First-principles data

| Crystal | Symmetry | Theory | Result |
|---|---|---|---|
| PtW7Se16 | P1 | r²SCAN+rVV10 | unit-cell volume (24 atoms) 506.2 Å³ |
| cubic RbGeBr3 | Pm-3m | PBE+D3(BJ) | unit-cell volume (Z = 1) 164.0 Å³ |